Compound  Space group  Theory  Result
Al2InGa3As6  P31m  MACE-MPA-0 (machine-learned potential)  unit cell volume 295.1 Å³; number of atoms in the cell 12
YNi2Ge  R-3m  BLYP  volume of the conventional unit cell (hexagonal axes, 12 atoms) 211.2 Å³; volume per atom 17.60 Å³
CePt  Cmcm  vdW-DF3-opt2  unit cell volume 185.0 Å³; number of formula units Z 4
SmCo2B2  I4/mmm  DFT (r2SCAN)  volume of the conventional unit cell (10 atoms) 122.7 Å³
wurtzite AlN  P63mc  PBEsol+D3  unit-cell volume (4 atoms) 41.68 Å³
TiCu4In5  Cmmm  DFT (r2SCAN)  volume of the conventional unit cell 361.6 Å³; number of formula units Z 2; volume per atom 18.08 Å³
Ga2AlAs3  Imm2  GFN1-xTB (tight binding)  cell volume 278.4 Å³; number of formula units Z 2
Er2GeFe2S7  P-42_1m  DFT-PBE  unit cell volume (Z = 2) 521.0 Å³